DFT results

TiGeF6 (Cc) / a learned potential, harmonic, on a structure that the potential relaxed and DFT didn't / ω_upper/ω_lower of the lowest phonon gap (MLIP, 1 if none) 1.05 / ZPE (MLIP) 53.5 meV per atom / vibrational entropy at 298 K by a learned potential 212.0 J/(mol K)
PdPtZnTe6 (P312) / PBEsol+DMFT / Sommerfeld coefficient γ 10.764 mJ/(mol K²)
Sr4PdTi3O12 (P-1) / r²SCAN / constant-volume heat capacity (Cv, 50 K) 68 J/(mol K) / constant-volume heat capacity (Cv, 100 K) 182 J/(mol K) / constant-volume heat capacity (Cv, 200 K) 328 J/(mol K) / constant-volume heat capacity (Cv, 298 K) 398 J/(mol K) / constant-volume heat capacity (Cv, 600 K) 468 J/(mol K) / constant-volume heat capacity (Cv, 1000 K) 488 J/(mol K)
FeCo2Rh (Pmm2) / PBEsol+DMFT (remark: not the ground state) / Sommerfeld coefficient γ 45.48 mJ/(mol K²)
SrMoSiO5 (C2/c) / r2SCAN+U / vibrational entropy at 50 K 9.6 J/(mol K) / vibrational entropy at 100 K 35.2 J/(mol K) / vibrational entropy at 200 K 93.6 J/(mol K) / vibrational entropy at 298 K 144.8 J/(mol K) / vibrational entropy at 600 K 260.0 J/(mol K) / vibrational entropy at 1000 K 355.2 J/(mol K)
LaNiIn5 (P4/mmm) / r²SCAN / distance to the convex hull 4 meV per atom / E_coh 3.36 eV per atom / DOS at E_F 0.48 per eV per atom / band-structure Sommerfeld coefficient γ_band 7.91 mJ/(mol K²) / D_calc 7.72 g cm⁻³
CdMn3Br8 (R-3m) / r2SCAN+U+rVV10 / vibrational entropy at 50 K 83 J/(mol K) / vibrational entropy at 100 K 214 J/(mol K) / vibrational entropy at 200 K 395 J/(mol K) / vibrational entropy at 298 K 509 J/(mol K) / vibrational entropy at 600 K 715 J/(mol K) / vibrational entropy at 1000 K 868 J/(mol K)
CsTbCdTe3 (Cmcm) / r2SCAN+rVV10 / constant-volume heat capacity (Cv, 50 K) 90.6 J/(mol K) / constant-volume heat capacity (Cv, 100 K) 128.4 J/(mol K) / constant-volume heat capacity (Cv, 200 K) 144.0 J/(mol K) / constant-volume heat capacity (Cv, 298 K) 147.0 J/(mol K) / constant-volume heat capacity (Cv, 600 K) 148.8 J/(mol K) / constant-volume heat capacity (Cv, 1000 K) 149.4 J/(mol K)
LaZr8 (I4/mmm) / r²SCAN / distance to the convex hull 124 meV per atom / E_coh 5.37 eV per atom / DOS at E_F 1.42 per eV per atom / band-structure Sommerfeld coefficient γ_band 30.24 mJ/(mol K²) / D_calc 6.59 g cm⁻³
TiVW (P-1) / r²SCAN / distance to the convex hull 72 meV per atom / E_coh 5.76 eV per atom / DOS at E_F 1.10 per eV per atom / band-structure Sommerfeld coefficient γ_band 7.74 mJ/(mol K²) / D_calc 10.2 g cm⁻³ / spin-orbit-corrected formation energy per atom 0.022 eV per atom
ErCoC (P42/mmc), +1.6% uniaxial strain along [100], other dimensions held / PBEsol+DMFT / Sommerfeld coefficient γ 16.110 mJ/(mol K²)
SrMn2N3 (Cmcm), -0.75% biaxial strain in the (010) plane / PBEsol+DMFT / Sommerfeld coefficient γ 17.814 mJ/(mol K²)
Cs4Cu3F10 (C2) / r²SCAN / constant-volume heat capacity (Cv, 50 K) 141 J/(mol K) / constant-volume heat capacity (Cv, 100 K) 250 J/(mol K) / constant-volume heat capacity (Cv, 200 K) 348 J/(mol K) / constant-volume heat capacity (Cv, 298 K) 384 J/(mol K) / constant-volume heat capacity (Cv, 600 K) 413 J/(mol K) / constant-volume heat capacity (Cv, 1000 K) 420 J/(mol K)
Li2PuZr2Se6 (C2/m) / r²SCAN / distance to the convex hull 37 meV per atom / E_coh 4.61 eV per atom / DOS at E_F 0.35 per eV per atom / band-structure Sommerfeld coefficient γ_band 9.1 mJ/(mol K²) / D_calc 5.80 g cm⁻³ / spin-orbit-corrected formation energy per atom -1.611 eV per atom
amorphous Si38Al27Ca19B16 oxynitride with 38% N / r2SCAN+rVV10 (remark: a learned potential made the glass) / S_vib at T = 300 K 1.66 k_B per atom / vibrational zero-point energy 99.9 meV per atom
RuIrCuZn (F-43m), on the lattice of FeIrCuZn / PBEsol+DMFT / Sommerfeld coefficient γ 7.848 mJ/(mol K²)
KGdCuS3 (Cmcm) / r²SCAN / distance to the convex hull 74 meV per atom / E_coh 4.39 eV per atom / DOS at E_F 0.52 per eV per atom / band-structure Sommerfeld coefficient γ_band 7.38 mJ/(mol K²) / D_calc 4.07 g cm⁻³
Y2Ni3 (Fdd2) / r²SCAN / distance to the convex hull 32 meV per atom / E_coh 4.78 eV per atom / DOS at E_F 0.65 per eV per atom / band-structure Sommerfeld coefficient γ_band 7.65 mJ/(mol K²) / D_calc 6.77 g cm⁻³
Th2RuSe (R-3m) / r2SCAN+rVV10 / distance to the convex hull 0.0 meV per atom / E_coh 6.71 eV per atom / DOS at E_F 0.27 per eV per atom / band-structure Sommerfeld coefficient γ_band 2.60 mJ/(mol K²) / D_calc 10.16 g cm⁻³ / spin-orbit-corrected formation energy per atom -1.182 eV per atom
BaMg2F6 (P4/mmm) / r2SCAN, harmonic, at constant volume / lattice specific heat at 298 K in the harmonic approximation (r2SCAN) 191.7 J/(mol K)
LaRh2GaGe (I4mm) / r²SCAN / distance to the convex hull 0.0 meV per atom / E_coh 5.26 eV per atom / DOS at E_F 0.51 per eV per atom / band-structure Sommerfeld coefficient γ_band 6.05 mJ/(mol K²) / D_calc 8.61 g cm⁻³
K3Cu2CrCl9 (C2/m) / r2SCAN+U / distance to the convex hull 33 meV per atom / DOS at E_F 0.06 per eV per atom / band-structure Sommerfeld coefficient γ_band 2.0 mJ/(mol K²) / D_calc 2.85 g cm⁻³
silver fluosilicate (Ag2SiF6) (C2/m) / r²SCAN / constant-volume heat capacity (Cv, 50 K) 63.9 J/(mol K) / constant-volume heat capacity (Cv, 100 K) 99.9 J/(mol K) / constant-volume heat capacity (Cv, 200 K) 150.3 J/(mol K) / constant-volume heat capacity (Cv, 298 K) 179.1 J/(mol K) / constant-volume heat capacity (Cv, 600 K) 210.6 J/(mol K) / constant-volume heat capacity (Cv, 1000 K) 218.7 J/(mol K)
Np2O4F (R-3m) / r²SCAN / distance to the convex hull 86 meV per atom / E_coh 6.47 eV per atom / DOS at E_F 0.79 per eV per atom / band-structure Sommerfeld coefficient γ_band 13.02 mJ/(mol K²) / D_calc 9.81 g cm⁻³ / spin-orbit-corrected formation energy per atom -3.491 eV per atom